Computed values

1. CdOI₂ [I4/mmm]: r2SCAN+rVV10 unit-cell volume (8 atoms) 205.5 Å³, volume per atom 25.69 Å³
2. RuCu₅ [R32]: r2SCAN+SOC unit-cell volume (hexagonal axes, 18 atoms) 215.3 Å³, volume per atom 11.96 Å³
3. Lu3Re5Si [C2/m]: DFT (r2SCAN) unit-cell volume 631.8 Å³, number of formula units Z 4, volume per atom 17.55 Å³
4. In2Au2Ag [P-3m1]: mBEEF unit-cell volume (Z = 1) 104.4 Å³
5. CaZn [Cmcm]: DFT (r2SCAN) unit-cell volume 208.8 Å³, number of formula units Z 4
6. BaSrAu₂S₂Cl₂ [P4mm]: PET-MAD-S 1.6 (machine-learned potential) unit-cell volume 197.0 Å³, number of formula units Z 1
7. Ge₁₁Si [Cm]: SevenNet-0 (machine-learned potential) unit-cell volume (Z = 2) 560.6 Å³, volume per atom 23.36 Å³
8. B20 FeGe: r2SCANh unit-cell volume (8 atoms) 108.7 Å³
9. Tm₃Ni₆Al₂ [Im-3m]: DFT (r2SCAN) unit-cell volume (44 atoms) 675.0 Å³, volume per atom 15.34 Å³
10. Ta₂NbVO₁₀ [Pm]: DFT (PBEsol) unit-cell volume (14 atoms) 233.9 Å³, volume per atom 16.70 Å³
11. In₇GaWSe₇ [P3m1]: vdW-DF-C09 unit-cell volume 429.4 Å³, number of atoms in the cell 16
12. hexagonal close-packed Pt: DFT (PBEsol) unit-cell volume (2 atoms) 30.15 Å³
13. CoFeVO5 [Pnma]: r2SCAN+U unit-cell volume 409.0 Å³, number of formula units Z 4
14. HfZrMo₂Si₂ [Cm]: vdW-DF-cx unit-cell volume 195.4 Å³, number of formula units Z 2
15. RbNaPdC₂ [P3m1]: hybrid DFT (HSE06) unit-cell volume 117.4 Å³, number of formula units Z 1, volume per atom 23.49 Å³
16. Ti₃Ga [Cmcm]: DFT (r2SCAN) unit-cell volume (16 atoms) 258.5 Å³
17. VFe₃Si₂ [P-3m1]: DFT (r2SCAN) unit-cell volume 64.74 Å³, number of formula units Z 1
18. ScGa₂In₃N₆ [C2/m]: SevenNet-0 (machine-learned potential) unit-cell volume (24 atoms) 284.6 Å³
19. AgY2MnO6 [P21/c]: DFT (PBE) unit-cell volume (20 atoms) 239.4 Å³, volume per atom 11.97 Å³
20. NdFeO₃ perovskite: r2SCANh unit-cell volume 236.4 Å³, number of atoms in the cell 20
21. NbMoGe₂ [Imm2]: DFT (r2SCAN) unit-cell volume (8 atoms) 135.9 Å³
22. CaPdAgZn [R3m]: PET-OMAD-S (machine-learned potential) unit-cell volume (hexagonal axes) 240.6 Å³, number of atoms in the cell 12, volume per atom 20.05 Å³
23. Ga₂AlAs₃ [P3m1]: DFT (PBEsol) unit-cell volume (Z = 1) 138.0 Å³, volume per atom 23.01 Å³
24. CrSBr [P4₂/mmc]: DFT (PBE) unit-cell volume 263.9 Å³, number of atoms in the cell 12, volume per atom 21.99 Å³
25. In₂Ga₂PSb₃ [Cm]: DFT-LDA unit-cell volume 454.2 Å³, number of formula units Z 2, volume per atom 28.39 Å³
26. VNIBr₃ [P-1]: rVV10 unit-cell volume (12 atoms) 344.4 Å³
27. MgLaPd₂Al [P4/nmm]: SevenNet-0 (machine-learned potential) unit-cell volume (10 atoms) 206.9 Å³
28. Ga₂AsSb [P3m1]: PET-OMAD-S (machine-learned potential) unit-cell volume 102.2 Å³, number of formula units Z 1
29. IrNi₃Si₄ [Pm]: PET-OMat-S (machine-learned potential) unit-cell volume (Z = 1) 102.7 Å³
30. Pa₂SO₃ [Pn-3m]: DFT (PBEsol) unit-cell volume (Z = 2) 184.3 Å³
31. K₂Te₃ [Pnma]: r2SCAN+rVV10 unit-cell volume (Z = 4) 736.0 Å³
32. CaSb2TiS6 [R3]: SevenNet-l3i5 (machine-learned potential) unit-cell volume (hexagonal axes, 30 atoms) 741.4 Å³